Simulation summary

CsWCl₆ (R3̄) by r²SCAN+U+rVV10 → main component Vzz of the EFG tensor at Cs -2.27 ×10²¹ V/m², cesium electric field gradient (EFG) asymmetry parameter 0.02, absolute value of eQV_zz/h at the cesium nucleus 0.189 MHz, frequency of the uppermost Cs NQR line 0.040 MHz, main component Vzz of the EFG tensor at W -31.6 ×10²¹ V/m², tungsten electric field gradient (EFG) asymmetry parameter 0.01